1. AgMgGaSe$_3$ in C222, No. 21: MPB, on r2SCAN+rVV10 with the gap of HSE06 minimum pitch between two waveguides at 1550 nm 1610 nm